Computed values

Crystal & Symmetry & Functional & E$_f$ [eV/atom] \\
\hline
tetragonal Pd$_6$VMg & P4/mmm & r2SCAN & -0.4 \\